compound  symmetry  case  theory  remark  result  experimental value
Sn3WSSe7  Pm  -  rVV10  -  volume 25.9 Å³ per atom  -
Ni3P(100) on a ScGe(010) substrate  -  -  r2SCAN+rVV10  -  work of separation 3.00 J/m²; shortest distance across 2.30 Å; contact potential 1.93 eV  -
β-CaSiO3  P-1, #2  Si_i defect  r2SCAN with HSE06 band edges  -  transition level above valence band (+4/+2) 2.49 eV; transition level below conduction band (+4/+2) 4.17 eV; transition level above valence band (+2/+1) 4.47 eV; transition level below conduction band (+2/+1) 2.20 eV; transition level above valence band (-1/-2) 5.69 eV; transition level below conduction band (-1/-2) 0.97 eV  -
La3Mg2Au3Al  Amm2  -  r²SCAN  -  permittivity at 633 nm (ε1) -6.1; permittivity at 633 nm (ε2) 20  -
YTiO3F  C2/m, #12  at a temperature of 300 K  r²SCAN  -  cubic forces at classical thermal displacements percent of harmonic 14; four phonon percent of heat carrying phonons scattering 7; tunnelling percent of conductivity 11  -
LaB2O4Cl  P-1, #2  p-type transport  r2SCAN with spin–orbit coupling  -  Seebeck coefficient at 600 K (doping 1e+18 per cm³) 736 μV/K; Seebeck coefficient at 600 K (doping 1e+19 per cm³) 538 μV/K; Seebeck coefficient at 600 K (doping 1e+20 per cm³) 339 μV/K; Seebeck coefficient at 600 K (doping 1e+21 per cm³) 140 μV/K  -
Ti4Ge2N7  R3m, #160  -  r²SCAN  -  magnetic moment 0.00 μB per atom  -
CuRu2(P2O7)2  P-1, #2  at a temperature of 300 K  r²SCAN  -  lattice thermal conductivity 4.5 W/(m K); isotopically pure lattice thermal conductivity 4.6 W/(m K); lattice thermal conductivity in 100 nm grains 3.3 W/(m K); lattice thermal diffusivity 2.1 mm²/s; isochoric heat capacity 2.21 MJ/(m³ K); heat capacity weighted anharmonic linewidth percent of frequency 1.9  -
FeB-type TiSi  Pnma, #62  -  r²SCAN  -  mean linear thermal expansion at 300 K 7.9 ppm/K; mean linear thermal expansion from 300 to 1000 K 9.1 ppm/K; fully quasi harmonic thermal expansion at 300 K 8.2 ppm/K; electrons part of thermal expansion 0.1 ppm/K; mean Gruneisen parameter at 300 K 1.51; thermal pressure at 300 K 3.6 MPa/K  linear thermal expansion coefficient 8.8 10⁻⁶/K (293 to 643 K)
LiSrPuBr6  P-31c, #163  -  r2SCAN+U  -  other spins edge below the valence band top 0.95 eV; other spins edge above the conduction band bottom 1.69 eV  -
LiTa3O8  C2/c  Li 1s core level, reference: lithium, in space group 229  r²SCAN  -  binding energy from the valence band top 52.84 eV; binding energy shift -1.86 eV; initial state part of the shift -4.39 eV; screening part of the shift 2.52 eV  -
Bi2O2Te  I4/mmm  (112) surface  r2SCAN+rVV10  -  surface ionization energy 4.75 eV  -
Tb4Mg3Co2  P2/m, #10  -  r²SCAN  metallic, and in good metals electrons carry most of the heat  bulk over shear modulus 1.90; longitudinal sound speed 3.54 km/s; transverse sound speed 1.97 km/s; mean sound speed 2.19 km/s; Debye temperature 226 K; minimum lattice thermal conductivity 0.50 W/(m K)  -
Ag2CrV2Te6  C2/m, #12  -  r2SCAN+rVV10  -  calculated band gap 0.00 eV  -
Al2TeS4  I4/m, #87  -  HSE  -  electronic permittivity 6.09; refractive index 2.47; birefringence 0.533; reflectance below the gap 0.179; electronic polarisability 25.2 Å³ per formula unit  -
AuRhO2  P63/mmc  -  r²SCAN  -  electronic permittivity 12.0; ionic permittivity 1.51; refractive index 3.47; birefringence 0.338; reflectance below the gap 0.305; electronic polarisability 9.53 Å³ per formula unit  -